Computed values

SCAN+rVV10 gives Zn₂BiSbO₆ in R3̄ a hole conductivity effective mass (directional harmonic mean) of 1.214 m_e.